AlB3PAs3 in Pm was studied in GFN1-xTB (tight binding), where its cell volume V (Z = 1) equals 119.0 Å³. Within DFT-PBEsol, Sr2Sb2O4BrCl in Pm is found to have a volume of the unit cell of 214.0 Å³ and a number of formula units Z of 1. NaLa2Nb6W3Te3O36 in P-3m1 was studied in DFT-PBEsol, where its volume of the conventional unit cell equals 698.7 Å³ and its number of atoms in the cell equals 51. Within DFT-PBEsol, K3AuBr2 in Immm is found to have a unit cell volume (12 atoms) of 426.8 Å³ and a volume per atom of 35.57 Å³. Within optB88-vdW, AgSnSb in P3m1 is found to have a volume of the unit cell (3 atoms) of 78.03 Å³. Within rVV10, TiP2O6F2 in P-3m1 is found to have a volume of the conventional unit cell (Z = 1) of 142.7 Å³. Within MACE-MPA-0 (machine-learned potential), CaMgTl2Cl6 in R-3 is found to have a unit-cell volume (hexagonal axes) of 840.0 Å³, a number of atoms in the cell of 30 and a volume per atom of 28.00 Å³. Mg3MoN4 in I-42m was studied in hybrid DFT (HSE06), where its unit cell volume equals 204.6 Å³ and its number of atoms in the cell equals 16. Mg5SSe4 in R3m was studied in hybrid DFT (HSE06), where its unit-cell volume (hexagonal axes) equals 768.3 Å³ and its number of formula units Z equals 3. Within DFT (r2SCAN), Ca3Al2Ge3O12 in C2 is found to have a unit cell volume (Z = 2) of 475.6 Å³. Within DFT-PBEsol, Ta4Si3Ge in Pmmm is found to have a unit cell volume of 125.7 Å³, a number of formula units Z of 1 and a volume per atom of 15.71 Å³. Ti3Se4 in P63/m was studied in DFT-PBEsol, where its cell volume V (Z = 2) equals 290.4 Å³ and its volume per atom equals 20.74 Å³. Re5Ga in Cmmm was studied in DFT (r2SCAN), where its unit-cell volume equals 176.0 Å³ and its number of atoms in the cell equals 12. ScPb2TaO6 in Pmm2 was studied in DFT-PBEsol, where its cell volume V equals 135.9 Å³, its number of atoms in the cell equals 10 and its volume per atom equals 13.59 Å³. Within BEEF-vdW, UNi4Al in F-43m is found to have a unit cell volume (24 atoms) of 331.1 Å³. MgCdCl4 in C2/m was studied in PBE+D3(BJ), where its unit-cell volume equals 281.5 Å³, its number of formula units Z equals 2 and its volume per atom equals 23.46 Å³. Within DFT (r2SCAN), ordered In0.4Al0.6N in R-3m is found to have a volume of the conventional unit cell (hexagonal axes) of 299.7 Å³ and a number of atoms in the cell of 30. CoAsS (cobalt arsenic sulfide) in Pbca was studied in DFT (r2SCAN), where its volume of the conventional unit cell equals 348.5 Å³, its number of atoms in the cell equals 24 and its volume per atom equals 14.52 Å³. ReB3 (rhenium triboride) in R-3m was studied in DFT (r2SCAN), where its unit cell volume (hexagonal axes) equals 217.3 Å³ and its number of formula units Z equals 6. Pd8Ga6SnGe in R3 was studied in DFT (r2SCAN), where its unit cell volume (hexagonal axes, 48 atoms) equals 736.3 Å³. Within SCAN, La3S4 in I-43d is found to have a unit cell volume (28 atoms) of 668.9 Å³. Within r²SCAN+rVV10, PdTe in P21/c is found to have a unit cell volume of 174.2 Å³, a number of atoms in the cell of 8 and a volume per atom of 21.78 Å³. Within PET-OMat-S (machine-learned potential), Fe2Co2PtNi in P4/mmm is found to have a cell volume V of 72.83 Å³ and a number of formula units Z of 1. Within DFT (r2SCAN), gamma-molybdenum monocarbide in P-6m2 is found to have a unit-cell volume (Z = 1) of 20.68 Å³. Ga4BAs5 in I-4m2 was studied in DFT-PBEsol, where its conventional cell volume equals 413.0 Å³ and its number of formula units Z equals 2. Within HSEsol, PdF4 (palladium tetrafluoride) in I41md is found to have a unit cell volume of 249.8 Å³ and a number of formula units Z of 4. CdHg2ZnTe4 in Pm was studied in DFT-PBEsol, where its conventional cell volume equals 261.3 Å³ and its number of formula units Z equals 1. Within DFT (r2SCAN), WPd3 in I4/mmm is found to have a conventional cell volume (Z = 2) of 118.2 Å³. Within RPBE, B2 ZnAu in Pm-3m is found to have a volume of the conventional unit cell of 33.41 Å³, a number of formula units Z of 1 and a volume per atom of 16.70 Å³. Na2ZrBr6 in Fm-3m was studied in r²SCAN+D3(BJ), where its unit cell volume (36 atoms) equals 1127 Å³. Co2ZnGe2 in P-3m1 was studied in PET-OMat-S (machine-learned potential), where its unit cell volume (Z = 1) equals 68.71 Å³. TiCuAl2 in P4/mmm was studied in PET-MAD-S 1.6 (machine-learned potential), where its unit cell volume equals 57.51 Å³, its number of atoms in the cell equals 4 and its volume per atom equals 14.38 Å³.